| crystal | symmetry | method | remark | result |
|---|---|---|---|---|
| Ni$_{3}$CuZn$_{4}$(001) surface | Pmm2 | RPBE | relaxed again to a volume 8% larger than its try's | H adsorption energy (RPBE) -0.32 eV; DFT-RPBE CH$_{3}$ adsorption energy 1.22 eV; DFT-RPBE adsorption energy of atomic hydrogen minus that of CH$_{3}$ -1.53 eV |
| Cu$_{2}$FeSiS$_{4}$ | I-42m | r2SCAN | - | phonon contribution to the Helmholtz free energy (T = 50 K) 44 meV/atom; phonon contribution to the Helmholtz free energy (T = 100 K) 41 meV/atom; phonon contribution to the Helmholtz free energy (T = 200 K) 27 meV/atom; phonon contribution to the Helmholtz free energy (T = 298 K) 2 meV/atom; phonon contribution to the Helmholtz free energy (T = 600 K) -112 meV/atom; phonon contribution to the Helmholtz free energy (T = 1000 K) -321 meV/atom |
| Sn$_{5}$SSe$_{3}$Te | I4mm | GAM | - | volume 32.4 Å³/atom |
| Na$_{2}$Cr$_{2}$TiSe$_{6}$ | C2/m | r2SCAN | - | convex hull distance ΔE$_{hull}$ 3 meV/atom; atomisation energy per atom 3.79 eV/atom; mass density 4.53 g cm⁻³ |